Sr2CaO3 [#164]
functional: r²SCAN
lowest zone-centre optic mode frequency (negative when imaginary): 101.0 1/cm
average linear CTE at room temperature: 12.01 ppm/°C
basal-plane linear expansion coefficient α_⊥ at room temperature: 12.18 ppm/°C
linear thermal expansivity along c at room temperature: 11.67 ppm/°C
Grüneisen parameter at room temperature: 1.592
C_p at room temperature: 134.04 J/(mol K)

NbAl [#11]
functional: PET-OMAD-S (machine-learned potential)
lowest zone-centre optic mode frequency (negative when imaginary): 144.8 1/cm
average linear CTE at room temperature: 8.053 ppm/°C
Grüneisen parameter at room temperature: 1.472
C_p at room temperature: 45.28 J/(mol K)
entropy at 298.15 K: 52.74 J/(mol K)

CuIn [P6/mmm]
functional: r²SCAN
E_hull: 0.0 meV per atom
cohesive energy (E_coh): 3.21 eV per atom
electronic density of states at the Fermi level N(E_F): 0.32 per eV per atom
unenhanced Sommerfeld coefficient γ: 1.54 mJ/(mol K²)
mass density: 8.07 g/cm³

Y8BiSb5 [#82]
functional: r²SCAN+rVV10
E_hull: 38 meV per atom
cohesive energy (E_coh): 4.83 eV per atom
electronic density of states at the Fermi level N(E_F): 0.58 per eV per atom
unenhanced Sommerfeld coefficient γ: 19.0 mJ/(mol K²)
mass density: 6.48 g/cm³
formation energy per atom including spin-orbit coupling: -1.160 eV per atom

YCo2Sb2 [#139]
functional: r²SCAN
E_hull: 239 meV per atom
cohesive energy (E_coh): 4.09 eV per atom
electronic density of states at the Fermi level N(E_F): 0.37 per eV per atom
unenhanced Sommerfeld coefficient γ: 4.30 mJ/(mol K²)
mass density: 7.76 g/cm³
formation energy per atom including spin-orbit coupling: -0.356 eV per atom

Ca5Ag2Ga [#140]
functional: r²SCAN
E_hull: 0.0 meV per atom
cohesive energy (E_coh): 2.69 eV per atom
electronic density of states at the Fermi level N(E_F): 0.61 per eV per atom
unenhanced Sommerfeld coefficient γ: 11.60 mJ/(mol K²)
mass density: 3.45 g/cm³

Sr2Nb3O8 [#12]
functional: PBEsol+DMFT
Sommerfeld coefficient γ: 18.02 mJ/(mol K²)

SrSc3(BO3)4 [#155]
functional: r²SCAN
S_vib(50 K): 18 J/(mol K)
S_vib(100 K): 76 J/(mol K)
S_vib(200 K): 212 J/(mol K)
S_vib(298 K): 330 J/(mol K)
S_vib(600 K): 598 J/(mol K)
S_vib(1000 K): 830 J/(mol K)